## monoclinic Cr3MoSe8 in Pm, monoclinic
r2SCAN+rVV10 results
volume: 20.3 Å³/atom